When Pt3Se4 in R-3m is calculated with r2SCAN+rVV10, the mean Pt Bader volume is 18.0 Å³ and the mean Se Bader volume is 21.4 Å³.